With r2SCAN, we obtain for O6Rb2Se2Sr (R-3m) an average Rb Bader charge of 0.88 e, an average Sr Bader charge of 1.65 e, an average Se Bader charge of 1.94 e and an average O Bader charge of -1.22 e. Calculations on K3CeAc2O6 (C2/m) with r2SCAN+U yield an average K Bader charge of 0.81 e, an average Ce Bader charge of 2.03 e, an average Ac Bader charge of 2.16 e and an average O Bader charge of -1.46 e. Calculations on the Mg-Hf-Zn compound Mg14HfZn (Amm2) with r2SCAN yield an average Hf Bader charge of -4.87 e and an average Zn Bader charge of -2.10 e. With r2SCAN, we obtain for the Rh-Ir-Pd compound Rh4Ir2Pd (R-3m) an average Rh Bader charge of 0.04 e, an average Ir Bader charge of -0.05 e and an average Pd Bader charge of -0.07 e. With r2SCAN, we obtain for platinum rhodium silicide (Pt2RhSi) (Fmmm) an average Pt Bader charge of -0.57 e, an average Rh Bader charge of -0.28 e and an average Si Bader charge of 1.41 e. Calculations on manganese indium chromium sulfide (MnInCr4S8) (F-43m) with r2SCAN yield an average Mn Bader charge of 1.21 e, an average In Bader charge of 1.30 e, an average Cr Bader charge of 1.40 e and an average S Bader charge of -1.01 e. Calculations on CCaGeY2 (P4/mmm) with r2SCAN yield an average Ca Bader charge of 1.32 e, an average Y Bader charge of 1.66 e, an average Ge Bader charge of -2.31 e and an average C Bader charge of -2.34 e. Calculations on rubidium nickel manganese sulfide (RbNiMnS3) (P21/m) with r2SCAN yield an average Rb Bader charge of 0.83 e, an average Ni Bader charge of 0.62 e, an average Mn Bader charge of 1.34 e and an average S Bader charge of -0.93 e.